When rhombohedral Nb2CrFe3 in R-3m is calculated with r²SCAN, the distance to the convex hull is 46 meV/atom, the cohesive energy is 5.04 eV atom⁻¹, the DOS at the Fermi level is 0.84 per eV per atom, the band-structure Sommerfeld coefficient γ_band is 11.82 mJ/(mol K²) and the theoretical density is 8.26 g cm⁻³.

When an atomically thin sheet of trigonal IrNi3Se8 in P-3m1 (1 layer) is calculated with PBEsol+DMFT, the linear specific heat coefficient γ is 19.63 mJ/(mol K²).